Computed values

We ran r2SCAN meta-GGA on a neutral Co vacancy in Mg3Co4Al8 [Fm-3m] (Co-rich) and found that its formation energy E_f is -1.7 eV.

When a neutral Sc vacancy (next to 4 As and 2 Se) in As₄Sc₅Se [No. 87] (30-atom cell, from the pure elements) is calculated with HSE06 hybrid DFT (remark: doubtful: it includes the strain energy of another functional's geometry), the formation energy E_f is 3.6 eV.

We ran PET-OMat-S (machine-learned potential) on a neutral In-on-Ba antisite in Ba2Ag3In6 [P31m] (33-atom cell, from the pure elements) and found that its formation energy E_f is 1.8 eV.

When a neutral Sc vacancy in intermetallic Sc₂HfIr₉ [No. 123] (24-atom cell, from the pure elements) is calculated with HSE06 hybrid DFT (remark: doubtful: it includes the strain energy of another functional's geometry), the formation energy E_f is 5.7 eV.

When a neutral Si vacancy in SiC (silicon carbide) [No. 166] (Si-rich) is calculated with r2SCAN meta-GGA, the formation energy E_f is 5.5 eV.

We ran vdW-DF3-opt2 on neutral antisite Bi on the Pd sublattice in intermetallic Ba₅Pd₂Bi [No. 69] (32-atom cell, from the pure elements) (remark: doubtful: it includes the strain energy of another functional's geometry) and found that its formation energy E_f is -1.1 eV.

We ran HSE06 hybrid DFT on a neutral In vacancy (site 1 of 3) in ordered InP₀.₈As₀.₂ [No. 12] (30-atom cell, from the pure elements) (remark: doubtful: it includes the strain energy of another functional's geometry) and found that its formation energy E_f is 2.5 eV.

We ran r2SCAN+rVV10 on a neutral N vacancy in Ba₂GaGeN [No. 11] (N-rich) and found that its formation energy E_f is 1.5 eV.

When a neutral S vacancy in CdGeNa₂S₄ [No. 31] (S-rich) is calculated with HSE06 hybrid DFT, the formation energy E_f is 2.0 eV.

When a neutral Rb vacancy (site 3 of 3) in Rb₃BiF₆ (rubidium bismuth fluoride) [No. 146] (30-atom cell, from the pure elements) is calculated with WC (remark: doubtful: it includes the strain energy of another functional's geometry), the formation energy E_f is 5.3 eV.

We ran r2SCAN meta-GGA on a neutral Tl vacancy (6-fold site) in ISe₂Tl₅ [No. 140] (32-atom cell, from the pure elements) and found that its formation energy E_f is 1.1 eV.

When a neutral Ni vacancy (site 2 of 4) in intermetallic CoPd₂Ni₉ [No. 123] (48-atom cell, from the pure elements) is calculated with r2SCAN+rVV10 (remark: doubtful: it includes the strain energy of another functional's geometry), the formation energy E_f is 1.4 eV.